Computed values

chalcopyrite-type ZnSnSb2
functional: r2SCAN meta-GGA
conventional cell volume: 505.1 Å³
number of atoms in the cell: 16
volume per atom: 31.57 Å³